Compound	Symmetry	Theory	Remark	Result	measured
niobium diselenide (NbSe2)	R3m	PBEsol+DMFT	-	Sommerfeld constant 6.114 mJ/(mol K²)	NbSe2 (P63/mmc): Sommerfeld coefficient = 20.49 mJ/(mol K²)
amorphous La85Al15 oxide	-	r2SCAN+rVV10	a learned potential made the glass	phonon contribution to the entropy at room temperature 3.05 k_B per atom; ZPE 53.4 meV per atom	-
TaRh	P4/mmm	PBEsol+DMFT	-	Sommerfeld constant 3.600 mJ/(mol K²)	-
Fe5B2	Cmmm	r²SCAN	-	E_above_hull 21 meV per atom; cohesion energy 5.29 eV/atom; electronic density of states at the Fermi level N(EF) 0.35 per eV per atom; bare electronic specific heat coefficient γ 5.81 mJ/(mol K²); density 7.34 g cm⁻³	-